First-principles data

[r²SCAN] C in Fd-3m, Be on C's site next to interstitial C (remark: Be_C–C_i(+2) has rearranged away from the named sites; Be_C–C_i(0) has rearranged away from the named sites): transition level (2+/0) above Ev = 2.28 eV
[PBEsol] Co3N in P6322, (10-10) biaxial strain, ε = -0.8%: total magnetic moment per atom = 0.61 Bohr magnetons per atom
[r²SCAN] KHgF3 in Pm-3m: energy above the convex hull = 57 meV/atom, atomization energy per atom = 2.91 eV/atom, density = 5.34 g/cm3, DFT+SOC formation energy = -2.109 eV/atom
[r²SCAN] RaSrAl4O8 in Imm2: electric field gradient Vzz at Al = -0.57 ×10²¹ V/m², EFG asymmetry parameter η at the Al site = 0.68, magnitude of the Al quadrupole coupling constant = 2.04 MHz, max. NQR freq. (Al) = 0.568 MHz
[r²SCAN] MgTiRhZn in F-43m: shortest Mg–Rh bond length = 2.70 Å, shortest Mg–Zn bond length = 2.70 Å, shortest Ti–Rh bond length = 2.70 Å
[r²SCAN] LaYNiPd in Amm2: mean Bader atomic volume of lanthanum = 23.0 Å³, mean Bader atomic volume of yttrium = 17.2 Å³, mean Bader atomic volume of nickel = 23.7 Å³, mean Bader atomic volume of palladium = 26.8 Å³
[r²SCAN+rVV10] IrTe6I3 in R-3c, at T = 300 K: median heat-carrier MFP = 14 nm, median group velocity of heat-carrying phonons = 1.3 km s⁻¹, median phonon scattering time for heat-carrying modes = 10 ps
[r²SCAN] YAuInGa4 in P4/mmm: formation enthalpy = -0.36 eV/atom
[r²SCAN+rVV10] K(NH3)2Cl in C2/c: energy above the convex hull = 27 meV/atom, atomization energy per atom = 3.31 eV/atom, density = 1.60 g/cm3
[r²SCAN+rVV10] La4SbAsSe2 in P2/m: mean Bader atomic volume of lanthanum = 23.7 Å³, mean Bader atomic volume of antimony = 41.4 Å³, mean Bader atomic volume of arsenic = 36.0 Å³, mean Bader atomic volume of selenium = 34.5 Å³
[HISS] AlGaTe2 in P4/mmm: calculated bandgap = 0.00 eV
[r²SCAN] 2H β-CuSCN: total magnetic moment per atom = 0.00 Bohr magnetons per atom